[r2SCAN] NiCoTiSi (space group F-43m): largest spin moment within a sphere = 1.24 μB
[r2SCAN] Ti2ZrMg (space group P4mm): resistivity times mean free path along worst axis = 28.0 ×10⁻¹⁶ Ω m²
[HSE06 + spin-orbit coupling] TaFeP (space group Pnma), holes: Seebeck coefficient at 600 K (doping 1e+18 per cm³) = -7 μV/K, Seebeck coefficient at 600 K (doping 1e+19 per cm³) = -7 μV/K, Seebeck coefficient at 600 K (doping 1e+20 per cm³) = -7 μV/K, Seebeck coefficient at 600 K (doping 1e+21 per cm³) = -5 μV/K
[r2SCAN] Zn4Au2La (space group P4_2/mnm): unscreened plasma energy of free electrons = 4.07 eV, least unscreened plasma energy over polarisations = 3.77 eV, lowest plasmon = 11.79 eV, plasmonic quality −ε1/ε2 at 633 nm = 0.37, sunlight absorbed by an opaque piece = 33 %, daylight through a 10 nm film = 19 %
[r2SCAN] Al4Zn3 (space group P6/mmm): unscreened plasma energy of free electrons = 9.53 eV, least unscreened plasma energy over polarisations = 9.07 eV, lowest plasmon = 14.43 eV, plasmonic quality −ε1/ε2 at 633 nm = 2.2, sunlight absorbed by an opaque piece = 11 %, daylight through a 10 nm film = 8 %
[MACE-MPA-0 (machine-learned potential)] ZnHg2Mg2S5 (space group I-4m2): lowest optical phonon at the zone centre (negative if imaginary) = 29.55 cm⁻¹
[r2SCAN] MoMgLiN3 (space group Cc): shear modulus = 46 GPa, Young's modulus = 118 GPa
[r2SCAN] TiW (space group Cmmm): mean Bader basin volume (Ti) = 10.8 Å³, mean Bader basin volume (W) = 21.3 Å³
[LDA] PoGa2Se4 (space group I4/m), (100) surface, 11.3 Å film: surface electron affinity = 4.87 eV
[r2SCAN+U] Mo2O3 (space group Ia-3): density = 6.41 g/cm³
[PET-OMAD-S (machine-learned potential)] Al3Cu2Ta3 (space group P3m1): bulk modulus = 124 GPa
[r2SCAN] RhPd2Pt2 (space group R-3m): permittivity at 633 nm (ε1) = -21, permittivity at 633 nm (ε2) = 23
[r2SCAN] Ni4CdP3 (space group Imm2): unscreened plasma energy of free electrons = 3.74 eV, least unscreened plasma energy over polarisations = 3.24 eV, lowest plasmon = 19.25 eV, plasmonic quality −ε1/ε2 at 633 nm = 0.01, sunlight absorbed by an opaque piece = 42 %, daylight through a 10 nm film = 23 %
[r2SCAN] GaAu6CuBa2 (space group R-3m): field gradient Vzz (Ba) = -2.13 ×10²¹ V/m², field gradient's asymmetry (Ba) = 0.00, quadrupole coupling size (Ba) = 12.2 MHz, highest NQR line (Ba) = 6.08 MHz, field gradient Vzz (Cu) = -3.47 ×10²¹ V/m², field gradient's asymmetry (Cu) = 0.00
[r2SCAN+rVV10] Ga5InFe2Ti8 (space group I4/mmm): formation energy = -0.38 eV/atom
[r2SCAN shifted to the HSE06 gap + spin-orbit coupling] PbRaBr4 (space group P4/mmm): onset of direct absorption at 1 per μm = 3.17 eV, theoretical onset above band gap = 0.13 eV, onset of direct absorption at 10 per μm = 3.83 eV, direct absorption at 589 nm = 0.00 per μm, efficiency of an ideal solar cell 0.5 μm thick by direct absorption = 3.0 %
[r2SCAN] CrMoP2 (space group Imm2): states at the Fermi level = 0.39 per eV per atom
[r2SCAN] YSc2Zr3N6 (space group C2/m): states at the Fermi level per eV per atom of its element (Y 4d) = 0.27, states at the Fermi level per eV per atom of its element (Sc 3d) = 0.29, states at the Fermi level per eV per atom of its element (Zr 4d) = 0.49, states at the Fermi level per eV per atom of its element (N 2p) = 0.087
[r2SCAN+rVV10] Ba2Ni3 (space group P-3m1): magnetic moment = 0.09 μB/atom
[r2SCAN] AgSc5 (space group Cm): mean Bader basin volume (Sc) = 20.2 Å³, mean Bader basin volume (Ag) = 34.6 Å³
[r2SCAN+rVV10] LaRbS2 (space group R-3m), T/K = 600: lattice thermal conductivity = 1.6 W/(m K), isotopically pure lattice thermal conductivity = 1.6 W/(m K), lattice thermal conductivity in 100 nm grains = 1.4 W/(m K), lattice thermal diffusivity = 1.2 mm²/s, isochoric heat capacity = 1.35 MJ/(m³ K), heat capacity weighted anharmonic linewidth percent of frequency = 4.9
[r2SCAN] Co4CaB4 (space group P4_2/n): resistivity times mean free path along worst axis = 83.0 ×10⁻¹⁶ Ω m², spin polarisation of current = -11 %
[r2SCAN] Fe2P (diiron phosphide) (space group P-62m): rms displacement at 298 K (Fe, c) = 0.069 Å, rms displacement at 298 K (Fe, perpendicular to c) = 0.066 Å, rms displacement at 298 K (P, c) = 0.066 Å, rms displacement at 298 K (P, perpendicular to c) = 0.066 Å
[r2SCAN] TiGeSi (space group Cmcm): density = 5.40 g/cm³, energy above competing phases = 57 meV/atom, states at Fermi level = 0.23 per eV per atom
[r2SCAN] TaHfSrKN4 (space group P2/m): magnetic moment = 0.00 μB/atom
[r2SCAN] Cu3N (copper nitride) (space group Pm-3m): field gradient Vzz (Cu) = -7.04 ×10²¹ V/m², field gradient's asymmetry (Cu) = 0.00, quadrupole coupling size (Cu) = 37.5 MHz, highest NQR line (Cu) = 18.7 MHz, field gradient Vzz (N) = 0.00 ×10²¹ V/m²
[r2SCAN] La2BaO4 (space group Cmcm), T/K = 300: lattice thermal conductivity = 3.3 W/(m K), isotopically pure lattice thermal conductivity = 3.3 W/(m K), lattice thermal conductivity in 100 nm grains = 2.7 W/(m K), lattice thermal diffusivity = 1.7 mm²/s, isochoric heat capacity = 2.01 MJ/(m³ K), heat capacity weighted anharmonic linewidth percent of frequency = 4.3
[mBEEF] CoNi3Se4 (space group P-43m), -0.5% biaxial strain in the (110) plane: magnetic moment = 0.15 μB/atom
[DD-RSH-CAM] sinoite (disilicon dinitride oxide), substitutional Mo impurity at the Si site: transition level above valence band (-1/-2) = 6.99 eV, transition level below conduction band (-1/-2) = 1.14 eV, transition level above valence band (-2/-3) = 7.17 eV, transition level below conduction band (-2/-3) = 0.97 eV
[r2SCAN+rVV10 with HSE06 band edges] Zn4TeSe3 (space group R3m), N on Se's site, site 3a at 0 0 0.06, in the growth that favours it most: formation energy with Fermi level in mid gap = 1.33 eV
[r2SCAN] Ga2Au2Sb(01-13) (space group P-3m1) (remark: perhaps lowered by a distortion): surface energy = 0.42 J/m2
[r2SCAN+rVV10] Ca2PuN2 (space group R-3m): states at Fermi level with spin-orbit coupling = 0.39 per eV per atom